Calculated properties

Calculations on orthorhombic Ni3Zn2Ge [Cmmm, orthorhombic] with r²SCAN yield a worst-axis ρ0λ of 9.00 ×10⁻¹⁶ Ω m².
With r²SCAN, we obtain for Ba3Zn2In2Ge4 [P-3m1] a worst-axis ρ0λ of 414 ×10⁻¹⁶ Ω m².
With r2SCAN+rVV10, we obtain for monoclinic InSn5Se6 [C2/m, monoclinic] a worst-axis ρ0λ of 40.9 ×10⁻¹⁶ Ω m².
With r²SCAN, we obtain for orthorhombic Ba4Pt3Ge [Pmm2, orthorhombic] a worst-axis ρ0λ of 115 ×10⁻¹⁶ Ω m².
With r²SCAN, we obtain for Ta3Mo2B6 [Cmmm] a worst-axis ρ0λ of 15.9 ×10⁻¹⁶ Ω m².
Calculations on tetragonal Co8Si [I4/mmm, tetragonal] with r²SCAN yield a worst-axis ρ0λ of 12.4 ×10⁻¹⁶ Ω m² and a transport spin polarization of 70 %.
Calculations on hexagonal Y3RhGa3Si2 [P-62m, hexagonal] with r²SCAN yield a worst-axis ρ0λ of 39.4 ×10⁻¹⁶ Ω m².
With r2SCAN+rVV10, we obtain for monoclinic La6Pt2AsSe3 [C2/m, monoclinic] a worst-axis ρ0λ of 65.6 ×10⁻¹⁶ Ω m².